Within r²SCAN, Lu1 S2 Sc1 [Pmmn, No. 59] is found to have a cell volume V of 148.2 Å³ and a number of atoms in the cell of 8.
Al4 Ge6 La7 [Cmmm, No. 65] was studied in r²SCAN, where its cell volume V (34 atoms) equals 863.9 Å³.
Within GGA-PBEsol, Cd2Zn6Se5STe2 [Cm] is found to have a cell volume V (32 atoms) of 791.1 Å³.
Cu1 O7 P2 Pd1 [C2, No. 5] was studied in r2SCAN+U, where its cell volume V equals 263.1 Å³ and its number of atoms in the cell equals 22.
Cl3 Li1 V1 [C2/m, No. 12] was studied in r2SCAN+U+rVV10, where its cell volume V equals 393.8 Å³ and its number of formula units Z equals 4.
Within r²SCAN, Al2 Fe3 Ge4 [Cmcm, No. 63] is found to have a cell volume V of 501.1 Å³ and a number of formula units Z of 4.
H1 I1 K2 [P4/mmm, No. 123] was studied in GGA-PBEsol, where its cell volume V (Z = 1) equals 147.8 Å³ and its volume per atom equals 36.95 Å³.
Within LDA, CuInSe2 [P3m1] is found to have a cell volume V (4 atoms) of 94.49 Å³.
Within rVV10, 1T-VTe2 [P-3m1, No. 164] is found to have a cell volume V of 79.71 Å³, a number of atoms in the cell of 3 and a volume per atom of 26.57 Å³.
Within GGA-PBEsol, TlBiS2 [R-3m] is found to have a cell volume V (hexagonal axes, Z = 3) of 318.4 Å³ and a volume per atom of 26.53 Å³.
Fe1 Sc1 [Pm-3m, No. 221] was studied in r²SCAN, where its cell volume V equals 34.05 Å³, its number of atoms in the cell equals 2 and its volume per atom equals 17.03 Å³.
Within rev-vdW-DF2, Cd1 Mg2 O4 Sn1 [P4mm, No. 99] is found to have a cell volume V (Z = 1) of 114.4 Å³.
Au1 Cu1 Li1 Pd1 [P4/nmm, No. 129] was studied in r²SCAN, where its cell volume V equals 109.8 Å³, its number of formula units Z equals 2 and its volume per atom equals 13.73 Å³.
Mo1 Pt8 [I4/mmm, No. 139] was studied in GFN1-xTB (tight binding), where its cell volume V (18 atoms) equals 317.1 Å³ and its volume per atom equals 17.61 Å³.
Bi2 N2 O2 Si1 [P-3m1, No. 164] was studied in r²SCAN, where its cell volume V (Z = 1) equals 118.9 Å³.
Hf1 Nb1 O6 Pb2 [P4/mmm, No. 123] was studied in LDA, where its cell volume V equals 131.8 Å³ and its number of atoms in the cell equals 10.
Hf2 K1 Lu1 O6 [Pmc2_1, No. 26] was studied in GGA-PBE, where its cell volume V (Z = 2) equals 264.2 Å³.
Within r²SCAN, Al2 Te5 [I4/m, No. 87] is found to have a cell volume V (Z = 2) of 465.2 Å³.
I2 Nb1 Te2 [C2/m, No. 12] was studied in r2SCAN+rVV10, where its cell volume V equals 661.6 Å³ and its number of formula units Z equals 4.
Ba1 Cu1 P3 Si2 [P2_1/m, No. 11] was studied in r²SCAN, where its cell volume V equals 305.6 Å³ and its number of atoms in the cell equals 14.
Within r2SCAN+U, Cl6 Fe1 Os1 [R-3, No. 148] is found to have a cell volume V (hexagonal axes) of 519.8 Å³ and a number of atoms in the cell of 24.
Within GGA-PBE, Nb1 Se5 Ta1 [Cmcm, No. 63] is found to have a cell volume V (28 atoms) of 1123 Å³.
Within AM05, Bi3 Na1 [P6_3/mmc, No. 194] is found to have a cell volume V (Z = 2) of 241.5 Å³.
Al1 Au1 Zn1 [F-43m, No. 216] was studied in GGA-PBE, where its cell volume V equals 225.1 Å³, its number of atoms in the cell equals 12 and its volume per atom equals 18.76 Å³.